At the DFT (r2SCAN) level, K2DyPuO6 (space group Fm-3m) shows a size of the spin moment μ<sub>S</sub> per plutonium atom with spin-orbit interaction, neglecting 4f moments of 1.08 μ_B and a total spin magnetization (SOC included, 4f moments excluded) of 0.10 μB per formula unit.